Computed values

crystal, functional, remark, bulk static dielectric constant of the film material along the film normal, optical dielectric constant of the film's bulk crystal along the film normal
orthorhombic ScAlN2(010) on top of cubic Ir(100), r²SCAN+rVV10, this method missed its lab check, 9.84, 5.24